Simulation summary

Be3ZnO4 in I-42m; SOGGA; unit-cell volume: 126.8 Å³; number of atoms in the cell: 16
Sc$_{2}$IrAg in Fm$\bar{3}$m; PET-OMat-S (machine-learned potential); unit-cell volume: 292.5 Å³; number of atoms in the cell: 16
CaY$_{2}$Ge$_{4}$O$_{12}$ in Cmme; r2SCAN; unit-cell volume: 1018 Å³; number of atoms in the cell: 76
Pb$_{2}$SnTiO$_{6}$ in P4/mmm; PBE; unit-cell volume: 132.6 Å³; number of atoms in the cell: 10
RbH in R3m; TPSS; unit-cell volume (hexagonal axes): 327.0 Å³; number of formula units Z: 6
LiHfPtTl in F$\bar{4}$3m; LDA; unit-cell volume: 263.1 Å³; number of formula units Z: 4
TcAg$_{8}$Ge$_{7}$Si$_{8}$P$_{24}$ in Cm; r2SCAN; unit-cell volume: 1923 Å³; number of formula units Z: 2
WSiC$_{2}$ in R3m; PBEsol; unit-cell volume (hexagonal axes, Z = 3): 138.4 Å³; volume per atom: 11.54 Å³
CaNi$_{5}$Si$_{3}$ in Cmcm; r2SCAN; unit-cell volume: 489.2 Å³; number of formula units Z: 4
NiTe2 in P63/mmc; r2SCAN+rVV10; unit-cell volume (Z = 2): 142.6 Å³
Pb$_{2}$SnSSe$_{2}$ in Imm2; r2SCAN; unit-cell volume: 335.3 Å³; number of formula units Z: 2
ordered Sn$_{0.625}$Si$_{0.375}$ in Amm2; r2SCAN; unit-cell volume: 464.4 Å³; number of atoms in the cell: 16
cubic HfO$_{2}$ in Fm$\bar{3}$m; PBE; unit-cell volume: 131.0 Å³; number of atoms in the cell: 12
GdOBr in Pmmn; PBE; unit-cell volume (Z = 2): 167.2 Å³
GaBNSb in P3m1; SevenNet-0 (machine-learned potential); unit-cell volume (4 atoms): 64.38 Å³
Na$_{2}$MnO$_{2}$ in C2/c; r2SCAN; unit-cell volume: 785.4 Å³; number of atoms in the cell: 60; volume per atom: 13.09 Å³